r2SCAN+rVV10 predicts that Rb₅TlSe₄ [Pmmn, orthorhombic] has a unit-cell volume of 850.4 Å³ and a number of atoms in the cell of 20.
DFT-r2SCAN gives BaZrN₂ [I4̄2d, tetragonal] a volume of the conventional unit cell of 311.0 Å³, a number of formula units Z of 4 and a volume per atom of 19.44 Å³.